crystal & theory & work of separation [J/m²] & shortest distance across [Å] & interface dipole [eV] \\
\hline
film of tetragonal SnO$_{2}$(100) on mullite-type Bi$_{2}$Al$_{4}$O$_{9}$(010) & r2SCAN+rVV10 & 0.56 & 2.22 & 1.54 \\
film of hexagonal BeO(11-20) on olivine-type BeAl$_{2}$O$_{4}$(010), coincidence cell 2 & r2SCAN+rVV10 & 1.60 & 1.57 & 0.00654 \\